P-4m2 Si3Ge(112) [diamond structure (110)] on Fm-3m SnTe(110) | r²SCAN+rVV10 | work of separation: 1.21 J/m² | shortest distance across: 2.57 Å | interface dipole: 0.432 eV
Pm-3m NiAl(110) on C2/m TaSb2(10-1) | r²SCAN+rVV10 | work of separation: 1.42 J/m² | shortest distance across: 2.46 Å | contact potential: -0.00904 eV
Ni3Sn4(100)/gallium phosphide (110) | r²SCAN+rVV10 (remark: this method failed a lab check: work of separation) | work of separation: 2.08 J/m²
thulium(0001)/HfGeTe4(010) | r²SCAN+rVV10 (remark: this method failed a lab check: work of separation) | work of separation: 1.93 J/m²
Cr(110) on CaWO4(001) (scheelite structure) | r²SCAN+rVV10 (remark: this method failed a lab check: a work of adhesion's change between two substrates) | work of separation: 1.54 J/m² | work of adhesion (at most twice the metal's surface energy): 1.54 J/m² | contact angle: 121 degrees
Fm-3m PbS(100) on I4/mmm Ca4Sb2O(001) | r²SCAN+rVV10 | work of separation: 0.616 J/m² | shortest distance across: 2.82 Å | interface dipole: 0.00234 eV
indium phosphide (110)/titanium nickel tin (110) | r²SCAN+rVV10 | work of separation: 2.56 J/m² | shortest distance across: 2.21 Å | interface dipole: -0.0476 eV
Pnma YScO3(001) on F-43m CdTe(110) | r²SCAN+rVV10 | work of separation: 0.630 J/m² | shortest distance across: 2.21 Å | interface dipole: -0.836 eV